## AsCoNi (space group P4/nmm, no. 129)
r2SCAN results
E_above_hull: 72 meV per atom
atomisation energy per atom: 4.23 eV atom⁻¹
DOS at E$_{F}$: 0.25 per eV per atom
unrenormalised electronic heat capacity coefficient: 1.77 mJ/(mol K²)
crystal density: 8.76 g/cm^3